Simulation summary

r²SCAN+D3 run on Cu4O3 (I41/amd) finished: cell volume (Z = 4) = 326.5 Å³, volume per atom = 11.66 Å³
r²SCAN run on Pb₆(BAs₄O₁₆)(AsO₄) (P-4, #81) finished: cell volume = 508.5 Å³, number of formula units Z = 1, volume per atom = 15.89 Å³
PBEsol run on La₂BiAlO₆ (P4/mmm, #123) finished: unit cell volume = 139.2 Å³, number of formula units Z = 1
MS2 run on ScZrRh2 (Fm-3m) finished: volume of the unit cell (16 atoms) = 273.9 Å³
MACE-MPA-0+D3(BJ) (machine-learned potential) run on Sr3TiGeO7 (I4mm) finished: cell volume (24 atoms) = 303.8 Å³
r²SCAN run on PbZn4SeTe4 (R3m) finished: unit cell volume (hexagonal axes) = 907.1 Å³, number of atoms in the cell = 30
PBEsol run on RbTl₂ClBr₂ (Cm, #8) finished: conventional cell volume (24 atoms) = 847.5 Å³, volume per atom = 35.31 Å³
HSE06 run on Cu₂Ag₃ (C2/m, #12) (remark: doubtful: it relaxed to a cell whose proportions differ from the given one's by over 8%) finished: volume of the unit cell (Z = 2) = 155.2 Å³
r²SCAN run on Mg₆GaBi (Amm2, #38) finished: volume of the unit cell = 361.8 Å³, number of atoms in the cell = 16, volume per atom = 22.61 Å³
r²SCAN run on Cs₃Br₂Cl (Cmcm, #63) finished: volume of the conventional unit cell = 1122 Å³, number of atoms in the cell = 24
r²SCAN run on Ti₆Co₅Ir (Immm, #71) finished: volume of the unit cell = 327.7 Å³, number of atoms in the cell = 24
r²SCAN run on Cr3C2 (Cmcm) finished: volume of the unit cell = 176.3 Å³, number of atoms in the cell = 20, volume per atom = 8.816 Å³